Calculated properties

| crystal | symmetry | functional | total magnetic moment per formula unit [μB] |
|---|---|---|---|
| LiCuIn2Te4 | I-4 | DFT (r2SCAN) | 0.00 |
| rhombohedral VI₂ | No. 166 | r²SCAN+U+rVV10 | 0.00 |
| rhombohedral RbNp(AsO₄)₂ | No. 148 | r²SCAN+U | 2.00 |
| orthorhombic Sc₆MgIr₅ | No. 71 | DFT (r2SCAN) | 0.00 |